HgBiAs in P3m1 / r²SCAN+rVV10 / G: 14 GPa / Young modulus: 36 GPa
Ba9In4H in I4/m / r2SCAN / distance between the nearest barium and hydrogen atoms: 2.98 Å / distance between the nearest barium and indium atoms: 3.55 Å